DFT results

At the r2SCAN level, AgAsSeS (#7) shows a unit cell volume (Z = 2) of 180.4 Å³.
At the PBEsol level, intermetallic Zr8NiRuGa2 (#89) shows a cell volume (12 atoms) of 230.3 Å³.
At the r2SCAN level, intermetallic CuRh3Al4 (#47) shows a unit cell volume (Z = 1) of 105.5 Å³.
According to r2SCAN, intermetallic Zn3Cu (#47) has a cell volume (Z = 1) of 52.82 Å³ and a volume per atom of 13.20 Å³.
According to PBEsol, GaAl4N2As3 (#119) has a cell volume of 335.5 Å³ and a number of formula units Z of 2.
At the PBEsol level, intermetallic LaNi4Be (#187) shows a cell volume of 79.74 Å³, a number of formula units Z of 1 and a volume per atom of 13.29 Å³.
At the rSCAN level, alarsite (AlAsO4) shows a volume of the conventional unit cell (Z = 3) of 247.0 Å³.
According to r2SCAN, Na3OBr (Pm-3m) has a cell volume V of 93.30 Å³ and a number of formula units Z of 1.
At the PBE level, Co4Al3Fe (Im-3m) shows a volume of the conventional unit cell of 184.8 Å³ and a number of atoms in the cell of 16.
At the r2SCAN50 level, PbZn3TeSe3 (Pm) shows a conventional cell volume of 213.8 Å³, a number of formula units Z of 1 and a volume per atom of 26.72 Å³.
According to SevenNet-l3i5 (machine-learned potential), CuAu-ordered GaAlN2 has a unit cell volume of 44.66 Å³ and a number of formula units Z of 1.
At the PBEsol level, ordered Mg0.25Zn0.75Se0.5Te0.5 (#35) shows a volume of the conventional unit cell (16 atoms) of 418.8 Å³.
According to PET-MAD-S 1.6 (machine-learned potential), La3SiI5 (P-1) has a unit-cell volume (18 atoms) of 749.0 Å³.
According to PBEsol, potassium chromium fluoride (KCr2F7) (#65) (remark: not the ground state) has a unit-cell volume (Z = 2) of 255.1 Å³.
According to PBEsol, zirconium selenide (ZrSe2) (#29) has a unit cell volume (Z = 4) of 269.8 Å³.
At the SevenNet-l3i5 (machine-learned potential) level, scandium titanium iron oxide (ScTi2FeO6) (#146) shows a unit cell volume (hexagonal axes, Z = 3) of 331.4 Å³.
At the PET-OMat-S (machine-learned potential) level, Nb3Co3GeSi2 (#174) shows a unit cell volume of 124.6 Å³ and a number of atoms in the cell of 9.
According to r2SCAN, lead platinum oxide (PbPtO2) (#74) has a unit-cell volume of 247.0 Å³ and a number of atoms in the cell of 16.
According to SevenNet-0 (machine-learned potential), ordered Hf0.5Zr0.5O2 (#166) has a unit cell volume (hexagonal axes, 18 atoms) of 200.3 Å³ and a volume per atom of 11.13 Å³.
According to PBEsol, rubidium cobalt selenide (RbCo2Se2) (#139) has a cell volume V (10 atoms) of 198.4 Å³.
At the r2SCAN level, YBi(PO4)2 (I-4m2) shows a cell volume V of 300.7 Å³ and a number of atoms in the cell of 24.
At the vdW-DF-cx level, beta-YAl3 (#166) shows a unit cell volume (hexagonal axes) of 690.6 Å³ and a number of atoms in the cell of 36.
According to r2SCAN, MgIrPtZn (F-43m) has a unit-cell volume of 228.4 Å³ and a number of formula units Z of 4.
According to LDA, InGaS3 (R32) has a cell volume V (hexagonal axes, 30 atoms) of 586.5 Å³ and a volume per atom of 19.55 Å³.
At the r2SCAN level, Rb5K5Cd3O8 (Cm) shows a unit cell volume (42 atoms) of 871.1 Å³.
According to HSE06, intermetallic Ca2Pt2In (#15) has a unit cell volume of 457.3 Å³, a number of atoms in the cell of 20 and a volume per atom of 22.86 Å³.
At the MS-B86bl level, Ta7Mo (R-3m) shows a unit-cell volume (hexagonal axes) of 418.6 Å³, a number of formula units Z of 3 and a volume per atom of 17.44 Å³.
According to r2SCAN, rubidium zinc oxide (Rb2Zn2O3) (#12) has a unit cell volume of 229.5 Å³ and a number of atoms in the cell of 14.
According to PBEsol, body-centered tetragonal ZnO has a volume of the unit cell (8 atoms) of 98.57 Å³.
At the r2SCAN+rVV10 level, CsScH2As2O8 (#14) shows a unit-cell volume of 763.8 Å³ and a number of atoms in the cell of 56.
According to rev-vdW-DF2, barium bismuth phosphide (Ba4BiP) (#63) has a unit cell volume (24 atoms) of 1001 Å³.
At the LDA level, HfSiC2 (#186) shows a unit-cell volume (8 atoms) of 101.4 Å³.